Simulation summary

Task: estimate the PBEsol+DMFT result for Sc₄RhCu₂Pb (#166).
Answer: electronic heat capacity coefficient 16.120 mJ/(mol K²)

Q: What does r2SCAN, harmonic give for Ti₄GaC₂ (#194)?
A: The high-to-low edge ratio of the lowest-lying vibrational band gap at the r2SCAN level (1 if no gap opens) is 1.05, the r2SCAN zero-point vibrational energy is 64.1 meV/atom, the r2SCAN vibrational entropy at 298 K is 137.2 J/(mol K) and the harmonic vibrational heat capacity per unit volume at 298 K calculated with r2SCAN is 2.402 MJ/(m³·K).